DFT results

Si₅CSn₄ (R3m), at 6 GPa by HSE => N(E) within ~0.2 eV of E_F 0.026 states/eV per atom
ScGeSbTe₄ (R3m), +1.5% biaxial strain in the (0001) plane by optB86b-vdW => N(E) within ~0.2 eV of E_F 0.109 states/eV per atom
IrRh (R3̄m) by r²SCAN => N(E) within ~0.2 eV of E_F 1.103 states/eV per atom, average electron speed at the Fermi level 6.306 10⁵ m/s, polarization-averaged intraband plasma energy 9.873 eV, Drude ħω_p (ab-plane component) 9.972 eV, Drude ħω_p (c-axis component) 9.672 eV, ρ × λ (directional average) 3.662 10⁻¹⁶ Ω m²
HfNb₉ (P4/mmm) by r²SCAN => N(E) within ~0.2 eV of E_F 1.488 states/eV per atom
GeSiC₃ (R3m) by rMS-RPBEl => N(E) within ~0.2 eV of E_F 0.122 states/eV per atom
Mg2Cd3Te5 (R-3m) by r2SCAN+SOC => N(E) within ~0.2 eV of E_F 0.283 states/eV per atom
ordered Hf₂In₀.₅Ga₀.₅ (C2/m) by optB88-vdW => N(E) within ~0.2 eV of E_F 0.598 states/eV per atom
UReB₃ (P6₃/mmc), +2.4% uniaxial strain along [11-20] by GGA-PBEsol => N(E) within ~0.2 eV of E_F 0.732 states/eV per atom, energy difference ΔE with respect to the unstrained lattice 10.43 meV atom⁻¹, uniaxial stress (tension positive) 12.10 GPa